DFT results

| formula | space group | method | remark | result |
|---|---|---|---|---|
| MoO2(100) (P42/mnm) deposited on Cu3TaS4(110) (P-43m), coincidence cell 2 | - | r2SCAN+rVV10 | this method failed a lab check: work of separation | work of separation 0.760 J/m2 |
| VHfS4 | P2/m, monoclinic | HSE06+D3(BJ) | - | lowest ω_opt(Γ) (< 0 if imaginary) -39.37 cm⁻¹ |